According to r²SCAN, CsTlSeO3 in P-3m1 has an EFG tensor eigenvalue Vzz for Cs of 4.19 ×10²¹ V/m², an EFG asymmetry parameter η at the Cs site of 0.00, a Cs quadrupolar coupling magnitude of 0.347 MHz, a highest zero-field quadrupole resonance frequency of the Cs nuclei of 0.074 MHz, an EFG tensor eigenvalue Vzz for Se of -32.3 ×10²¹ V/m² and an EFG asymmetry parameter η at the Se site of 0.00.
According to r²SCAN, the (100) surface of TmNi4Cd in F-43m (ending in half a plane of Tm over 2 Ni) has an E_vac − EF of 3.35 eV.
At the r2SCAN+rVV10 level, CsYSn4S10 in P-1 shows an average volume per atom of 27.3 Å3/atom.
At the r²SCAN level, Sc6PdP2S3 in C2/m shows an average Bader volume of Sc of 10.7 Å3, an average Bader volume of Pd of 27.8 Å3, an average Bader volume of P of 26.8 Å3 and an average Bader volume of S of 25.2 Å3.
At the r²SCAN level, ScZr2Ru2 in Cmcm, orthorhombic shows an EFG tensor eigenvalue Vzz for Sc of -1.58 ×10²¹ V/m², an EFG asymmetry parameter η at the Sc site of 0.23, a Sc quadrupolar coupling magnitude of 8.42 MHz and a highest zero-field quadrupole resonance frequency of the Sc nuclei of 1.79 MHz.
According to r²SCAN, Nb8RhSi2Sb4 in I-42m, tetragonal has a spectral reflectance R(λ) at 450 nm of 49 %, a spectral reflectance R(λ) at 550 nm of 52 %, a spectral reflectance R(λ) at 633 nm of 57 % and a spectral reflectance R(λ) at 650 nm of 58 %.
According to r²SCAN, KHSeO3 (potassium hydrogen selenite) in P-1, triclinic has a r2SCAN Eg w/o SOC of 4.79 eV.
According to r²SCAN, LiBr·H2O in Cmcm, orthorhombic has a nearest-neighbour bond length d(O–H) of 0.98 Å, a nearest-neighbour bond length d(Li–O) of 2.02 Å and a nearest-neighbour bond length d(H–Br) of 2.39 Å.